trigonal Sn₂As₂Te₅ in P3̄m1 was studied in r²SCAN+rVV10, where its effective mass of electrons in the (001) plane equals 0.083 mₑ and its electron effective mass along c equals 0.42 mₑ.

Within r2SCAN meta-GGA, rhombohedral InTlO₃ in R3̄ is found to have an effective mass of electrons in the (001) plane of 0.12 mₑ and an electron effective mass along c of 0.11 mₑ.

monoclinic C₁₅H₁₆Cl₄S₂Sn in C2/c was studied in r²SCAN+rVV10, where its effective mass of electrons at an angle of 30° to [101] equals 0.69 mₑ, its effective mass of electrons at an angle of 13° to [101̄] equals 1.3 mₑ and its electron m* (∥ b) equals 5.0 mₑ.

Within r²SCAN+rVV10, orthorhombic Ag₂KBr₃ in Pmmn is found to have an electron m* (∥ b) of 0.30 mₑ, an electron effective mass along c of 0.32 mₑ and an electron effective mass along the a axis of 0.35 mₑ.

Within r²SCAN+rVV10, monoclinic Bi₂YNa₃Se₆ in C2/m is found to have an electron m* (∥ b) of 0.33 mₑ, an electron effective mass along the a axis of 0.34 mₑ and an effective electron mass along c* of 8.8 mₑ.

Within r2SCAN meta-GGA, monoclinic Rb₂Cs₂P₂O₇ in C2/m is found to have an effective mass of electrons at an angle of 12° to [101] of 0.42 mₑ, an electron m* (∥ b) of 0.46 mₑ and an effective mass of electrons at an angle of 8° to [101̄] of 0.47 mₑ.

Within r²SCAN+rVV10, monoclinic PaSm₂Na₂S₆ in C2/m is found to have an electron effective mass me* at 5° from the (001) normal of 0.88 mₑ, an effective mass of electrons at an angle of 5° to the crystallographic a axis of 0.96 mₑ and an electron m* (∥ b) of 0.97 mₑ.

Within r2SCAN meta-GGA, orthorhombic MgCaOS in Pca2₁ is found to have an electron effective mass along c of 0.35 mₑ, an electron effective mass along the a axis of 0.37 mₑ and an electron m* (∥ b) of 28 mₑ.

tetragonal Li₂RbBN₂ in I4/mmm was studied in r2SCAN meta-GGA, where its effective mass of electrons in the (001) plane equals 0.37 mₑ and its electron effective mass along c equals 1.0 mₑ.

triclinic C₁₀H₉CuN₂O₈ in P1̄ was studied in r²SCAN+rVV10, where its me* at 10° from the (100) plane normal equals 5.2 mₑ and its electron effective mass me* at 3° from c equals 50 mₑ.

orthorhombic TiAlYO₅ in Pbam was studied in r2SCAN meta-GGA, where its electron effective mass along c equals 1.2 mₑ, its electron m* (∥ b) equals 2.1 mₑ and its electron effective mass along the a axis equals 4.1 mₑ.

triclinic YPSe₃S in P1̄ was studied in r²SCAN+rVV10, where its effective electron mass along a direction 14° from [010] equals 0.57 mₑ, its me* at 19° from the (100) plane normal equals 0.77 mₑ and its electron effective mass me* at 15° from the (001) normal equals 3.0 mₑ.

Within r2SCAN meta-GGA, hexagonal SrOHCl in P6₃mc is found to have an effective mass of electrons in the (001) plane of 0.42 mₑ and an electron effective mass along c of 0.44 mₑ.

Cs2PtI2Cl4 in I4/mmm was studied in r²SCAN+rVV10, where its effective mass of electrons in the (001) plane equals 1.9 mₑ and its electron effective mass along c equals 0.024 mₑ.

rhombohedral WScRa₂O₆ in R3̄m was studied in r²SCAN+U, where its effective mass of electrons in the (001) plane equals 1.0 mₑ and its electron effective mass along c equals 0.85 mₑ.

monoclinic FeSrO₂Br in C2/m was studied in r²SCAN+U, where its electron effective mass along the a axis equals 24 mₑ and its electron m* (∥ b) equals 27 mₑ.

Within r2SCAN meta-GGA, trigonal SnLiFrF₆ in P312 is found to have an effective mass of electrons in the (001) plane of 0.65 mₑ and an electron effective mass along c of 0.66 mₑ.

rhombohedral MoGaF₆ in R3̄ was studied in r²SCAN+U, where its effective mass of electrons in the (001) plane equals 1.8 mₑ and its electron effective mass along c equals 1.1 mₑ.

Within r2SCAN meta-GGA, monoclinic Li₄O₁₈ in P2₁/c is found to have an effective mass of electrons at an angle of 3° to the crystallographic a axis of 4.7 mₑ, an electron m* (∥ b) of 16 mₑ and an electron effective mass me* at 3° from the (001) normal of 37 mₑ.

Ge3Te2Se in P-3m1 was studied in r²SCAN+rVV10, where its effective mass of electrons in the (001) plane equals 0.098 mₑ and its electron effective mass along c equals 0.21 mₑ.

Within r²SCAN+rVV10, orthorhombic AuZnCsS₂ in Cmme is found to have an electron effective mass along the a axis of 0.43 mₑ, an electron m* (∥ b) of 0.51 mₑ and an electron effective mass along c of 0.53 mₑ.

higher manganese silicide Mn₄Si₇ was studied in r2SCAN meta-GGA, where its effective mass of electrons in the (001) plane equals 4.5 mₑ and its electron effective mass along c equals 32 mₑ.

Within r²SCAN+rVV10, monoclinic Sn₂PuNaTe₄ in P2/m is found to have an electron m* (∥ b) of 6.5 mₑ, an effective mass of electrons at an angle of 10° to [101] of 9.2 mₑ and an effective mass of electrons at an angle of 12° to [101̄] of 30 mₑ.

Within r2SCAN meta-GGA, Sr3Y(BO3)3 in R-3 is found to have an effective mass of electrons in the (001) plane of 0.55 mₑ and an electron effective mass along c of 0.67 mₑ.

C15H19CoO in P-1 was studied in r²SCAN+rVV10, where its effective mass of electrons at an angle of 8° to the crystallographic a axis equals 5.5 mₑ and its electron effective mass at 28° from the normal to the ac plane equals 29 mₑ.

Within r²SCAN+rVV10, monoclinic C₁₂H₁₅ClFN in P2₁ is found to have an electron effective mass along the a axis of 2.1 mₑ, an electron m* (∥ b) of 3.1 mₑ and an effective electron mass along c* of 24 mₑ.

triclinic C₁₄H₁₀FNOS in P1̄ was studied in r²SCAN+rVV10, where its effective mass of electrons at an angle of 14° to [11̄0] equals 26 mₑ and its electron effective mass at 20° from the normal to the ac plane equals 27 mₑ.

Pb2CoWO6 in C2/m was studied in r²SCAN+U, where its electron m* (∥ b) equals 0.95 mₑ, its effective mass of electrons at an angle of 5° to the crystallographic a axis equals 1.6 mₑ and its electron effective mass me* at 5° from the (001) normal equals 1.9 mₑ.

Within r2SCAN meta-GGA, orthorhombic VAgSe₂ in Pbcm is found to have an electron effective mass along c of 0.51 mₑ, an electron m* (∥ b) of 1.3 mₑ and an electron effective mass along the a axis of 3.3 mₑ.

rhombohedral HoNaSe₂ in R3̄m was studied in r²SCAN+rVV10, where its effective mass of electrons in the (001) plane equals 0.43 mₑ and its electron effective mass along c equals 0.66 mₑ.

monoclinic C₆H₁₆Cl₆HfN₂S₂ in P2₁/c was studied in r²SCAN+rVV10, where its effective mass of electrons at an angle of 8° to the crystallographic a axis equals 2.8 mₑ, its electron m* (∥ b) equals 8.2 mₑ and its electron effective mass me* at 8° from the (001) normal equals 10 mₑ.

Within r²SCAN+rVV10, triclinic C₁₅H₁₅Br₂Cu₂N₃O₃ in P1̄ is found to have a me* at 25° from the (100) plane normal of 5.3 mₑ and an effective mass of electrons at an angle of 5° to [110] of 12 mₑ.